Li3NbS2Se2 [Cmm2, #35], +0.8% equibiaxial strain in (100); HSE06; maximum first-shell bond length around niobium: 2.391 Å